{"compound": "Ag1 S3 Sn2 Te1", "space_group": "R-3m, no. 166", "method": "r2SCAN+rVV10", "distance between the nearest silver and sulfur atoms [angstrom]": 2.45, "distance between the nearest tin and sulfur atoms [angstrom]": 2.58, "distance between the nearest tin and tellurium atoms [angstrom]": 2.95}
{"compound": "C6H12MnN8O4", "space_group": "P-1, no. 2", "method": "r2SCAN+rVV10", "distance between the nearest oxygen and hydrogen atoms [angstrom]": 0.99, "distance between the nearest carbon and hydrogen atoms [angstrom]": 1.08, "d_NN(N–N) [angstrom]": 1.16, "distance between the nearest oxygen and nitrogen atoms [angstrom]": 1.31, "distance between the nearest carbon and nitrogen atoms [angstrom]": 1.36, "distance between the nearest manganese and oxygen atoms [angstrom]": 2.14}
{"compound": "Ca2 Mg2 Zn1", "space_group": "Cmc2_1, no. 36", "method": "r2SCAN meta-GGA", "distance between the nearest magnesium and zinc atoms [angstrom]": 2.80, "distance between the nearest calcium and zinc atoms [angstrom]": 3.13}
{"compound": "Fe1 Ga2 Mn1", "space_group": "P4/mmm, no. 123", "method": "r2SCAN meta-GGA", "distance between the nearest iron and gallium atoms [angstrom]": 2.66, "distance between the nearest manganese and gallium atoms [angstrom]": 2.66}